Calculated properties

According to r²SCAN, HfGe/c-BN(001) has a γ_int of 2.01 J/m².
According to r²SCAN, Ru2B3/6H-SiC(000-1) has a γ_int of 1.00 J/m².